Simulation summary

r2SCAN predicts that ZnVO(AsO4) in Pnma has a NN As–O separation of 1.66 Å, a NN Zn–O separation of 1.86 Å and a NN V–O separation of 1.92 Å.
r2SCAN gives Sr4SnO5 in P-1 a volume per atom of 18 A^3/atom.
r2SCAN gives Hf2MnFeIr2Al2 in P-4m2 a volume per atom of 15 A^3/atom.
r2SCAN+rVV10 gives HoInSnCl6 in P312 (remark: 4f levels left out) an energy above the ground-state hull of 59 meV per atom, a crystallographic density D_x of 3.58 g cm⁻³ and a formation energy per atom including spin-orbit coupling of -1.784 eV atom⁻¹.
SevenNet-l3i5 (machine-learned potential) predicts that ordered InAs0.375Sb0.625 in C222 has a volume per atom of 27 A^3/atom.
r2SCAN+rVV10 shifted to the HSE06 gap predicts that CsK2Np3S8 in Pc has a calculated absorption onset energy minus bandgap of 0.15 eV, a photon energy at which the direct absorption coefficient reaches 10 μm⁻¹ of 1.81 eV, a direct-transition absorption coefficient α(589 nm) of 13 per μm and a limiting efficiency of a 0.5-micrometre-thick solar cell based on the direct absorption spectrum of 28.1 %.
r2SCAN+rVV10 predicts that C2H8AgClN2O4 in P2_1/c has a silver 4d occupation number per atom of 9.8, a band center ε_4d − E_VBM of occupied Ag states of -2.27 eV, a carbon 2p occupation number per atom of 2.9, a band center ε_2p − E_VBM of occupied C states of -5.62 eV, an oxygen 2p occupation number per atom of 4.7 and a band center ε_2p − E_VBM of occupied O states of -4.34 eV.
r2SCAN with HSE06 band edges gives the Al self-interstitial in rock-salt aluminum nitride (remark: further charges may be stable) an unpaired-spin count for q = +3 of 0.00, an unpaired-spin count for q = +2 of 1, an unpaired-spin count for q = +1 of 0.00 and an unpaired-spin count for q = -1 of 0.00.
r2SCAN predicts that Sr3AuGa3Ge2 in P-62m has a bare Drude plasma energy of 2.91 eV, a minimum Drude plasma frequency over polarization directions of 2.60 eV, a first (lowest) plasmon energy of 12.99 eV, a −ε_1/ε_2 at 633 nm of 0.11, an opaque-surface solar absorptance α_sol of 42 % and a fraction of daylight transmitted by a 10-nm-thick film of 18 %.
r2SCAN gives Ce2OsPt3Si4 in P-4m2 a formation enthalpy of -1.1 eV atom⁻¹.
r2SCAN with HSE06 band edges gives a film of Y on 6H-SiC(000-1) (remark: this method failed its lab check) an electron barrier height of 1.93 eV and a hole barrier height of 0.98 eV.
r2SCAN gives pseudo-hollandite RbCr5Se8 a magnetization M of 1.1 μB per atom.
r2SCAN+rVV10 gives BaSrGaGeN in P2_1/m a rate of change of the band gap with pressure of -2.5 meV/GPa, a calculated bandgap volume deformation potential α_V of 0.12 eV, a calculated slope of the minimum direct gap vs. ln(V/V_0) of 0.75 eV and a bulk modulus (K) of 48.3 GPa.
r2SCAN+rVV10 gives YMgTe2 in Amm2 a V_zz(Y) of 5.57 ×10²¹ V/m² and an Y quadrupolar asymmetry parameter η_Q of 0.09.
HSE06 predicts that ZrSnO4 in I-4m2 has an ion-clamped dielectric constant of 3.72, a RI of 1.93, a n_max − n_min of 0.011, a normal-incidence reflectance below the band gap of 0.101 and an α_e of 9.59 Å³ per formula unit.
r2SCAN+U shifted to the HSE06 gap predicts that ilmenite-type manganese metastannate has a refractive index in the long-wavelength limit of 1.97, an ion-clamped dielectric constant of 3.89, a real part of the complex refractive index at 589 nm of 2.02, a birefringence in the long-wavelength limit of 0.045, a birefringence (λ = 589 nm) of 0.051 and a photon energy at which the direct absorption coefficient reaches 1 μm⁻¹ of 3.09 eV.